First-principles data

formula	space group	case	theory	remark	result
corundum-type Mg$_4$Nb$_2$O$_9$	-	Nb on the Mg site, Wyckoff position 4d (1/3, 2/3, 0.31)	DD-RSH-CAM	-	(0/-) thermodynamic transition level above the valence band edge 5.56 eV; (0/-) thermodynamic transition level below the conduction band edge 1.27 eV; (-/2-) thermodynamic transition level above the valence band edge 6.04 eV; (-/2-) thermodynamic transition level below the conduction band edge 0.79 eV; (2-/3-) thermodynamic transition level above the valence band edge 6.60 eV; (2-/3-) thermodynamic transition level below the conduction band edge 0.23 eV
SrZr(PO4)2	P-1	interstitial H	HSE06	-	(+/-) thermodynamic transition level above the valence band edge 4.44 eV; (+/-) thermodynamic transition level below the conduction band edge 1.66 eV
BaCaMgAsP	Cmc2$_1$	La on the Ca site	DD-RSH-CAM	further charges may be stable	(+/0) thermodynamic transition level above the valence band edge 1.45 eV; (+/0) thermodynamic transition level below the conduction band edge 0.02 eV
SrCaMgSbAs	Cmc2$_1$	missing Ca atom	r2SCAN+rVV10 with HSE06 band edges	further charges may be stable	(2+/-) thermodynamic transition level above the valence band edge 0.12 eV; (2+/-) thermodynamic transition level below the conduction band edge 1.44 eV; (-/2-) thermodynamic transition level above the valence band edge 0.21 eV; (-/2-) thermodynamic transition level below the conduction band edge 1.35 eV